Simulation summary

Formula, Symmetry, Case, Theory, Remark, Highest phonon wavenumber at q = 0 (without LO–TO splitting) [1/cm]
BaPt4Cd, F-43m, +2% isotropic strain within the (001) plane, r²SCAN, without LO-TO splitting, 188